DFT results

According to DFT-r2SCAN, RhCuAl2 [Fm-3m] has a total spin moment per formula unit of 0.00 μB. According to DFT-r2SCAN, CsCuF6 [P42/mcm] has a total spin moment per formula unit of 0.00 μB. At the DFT-r2SCAN level, ZrAl4C4 [P-3m1] shows a total spin moment per formula unit of 0.00 μB. At the r2SCAN+U level, FePO4 [Imma] shows a total spin moment per formula unit of 0.00 μB. At the DFT (LDA) level, Ru2Ag [P-6m2] shows a total spin moment per formula unit of 0.00 μB. According to DFT-PBE, TiAu2Zn [Fm-3m] has a total spin moment per formula unit of 0.00 μB. At the r2SCAN+rVV10 level, Sr2MgH6 [P-3m1] shows a total spin moment per formula unit of 0.00 μB. According to DFT-r2SCAN, VNiSi [P-62m] has a total spin moment per formula unit of 0.00 μB.